Simulation summary

VFe<sub>14</sub>Ir (space group No. 65) | r²SCAN | theoretical band gap 0.00 eV
CaTeF<sub>6</sub> (space group No. 225) | r²SCAN | average electron effective mass 1.50 m₀
Ca3Sr3As4P2 (space group P-62m) | MACE-MPA-0 (machine-learned potential) (remark: without LO-TO splitting) | top zone-centre optical mode 365 cm-1
Cmc21 ZrGeTe4(010) on I41/amd TiO2(112) | r²SCAN+rVV10 | interfacial work of separation 0.203 J/m2 | d<sub>min</sub> (film–substrate) 3.00 Å | interface dipole (ID) -0.812 eV
CaSnO<sub>3</sub> (space group No. 14) | r²SCAN | energy above hull (E<sub>hull</sub>) 52 meV per atom | E<sub>coh</sub> per atom 5.22 eV atom⁻¹ | ρ<sub>calc</sub> 5.33 g cm⁻³ | ΔE<sub>f</sub> with SOC -2.443 eV atom⁻¹ [measured: CaSnO3 (perovskite type, Pnma): density = 5.572 g/cm³ (X-ray cell volume)]
Ba<sub>5</sub>ZrNb<sub>3</sub>O<sub>13</sub> (space group No. 107) | r²SCAN | E<sub>f</sub> -3.19 eV atom⁻¹
NaV(SO4)2 (space group R-3) | r²SCAN+U | energy above hull (E<sub>hull</sub>) 18 meV per atom | ρ<sub>calc</sub> 3.09 g cm⁻³
LaYIr<sub>4</sub>Si<sub>4</sub> (space group No. 123), recoil-free γ-ray resonance absorption by iridium-193 | r²SCAN | isomer shift (IS) at the Ir site relative to Ir metal -0.09 mm/s
Ga2GeV12S24 (space group Imm2) | r²SCAN | second-order elastic constant C<sub>11</sub> 137 GPa | second-order elastic constant C<sub>12</sub> 29.2 GPa | second-order elastic constant C<sub>13</sub> 41.4 GPa | second-order elastic constant C<sub>22</sub> 148 GPa | second-order elastic constant C<sub>23</sub> 46.5 GPa | second-order elastic constant C<sub>33</sub> 127 GPa
TiCu<sub>9</sub> (space group No. 12) | r²SCAN | free-carrier plasma energy without interband screening 4.09 eV | minimum unscreened plasma energy over polarizations 3.32 eV | ħω of the lowest plasmon 11.23 eV | plasmonic quality factor −ε<sub>1</sub>/ε<sub>2</sub> at 633 nm 0.22 | percentage of solar radiation absorbed by an opaque slab 35 % | luminous transmittance T<sub>lum</sub> for a 10 nm thin film 16 %
Tl<sub>2</sub>CdBr<sub>2</sub>Cl<sub>2</sub> (space group No. 139), (001) slab | r²SCAN+rVV10 | E<sub>surf</sub> 0.19 J/m2
Li<sub>2</sub>HfWO<sub>6</sub> (space group No. 146) | HSE06 | theoretical E<sub>g</sub> (direct) 4.75 eV